Computed values

When YFe$_2$Al (Pmma) is calculated with the RPA on formation and cohesion (on r2SCAN's orbitals), the cohesive energy E$_{coh}$ from ACFDT-RPA is 4.27 eV per atom and the E$_f$ (RPA) is -0.285 eV per atom.
When NaRhTe$_2$ (P-3m1) is calculated with the RPA on formation and cohesion (on r2SCAN's orbitals), the cohesive energy E$_{coh}$ from ACFDT-RPA is 3.47 eV per atom and the E$_f$ (RPA) is -0.69 eV per atom.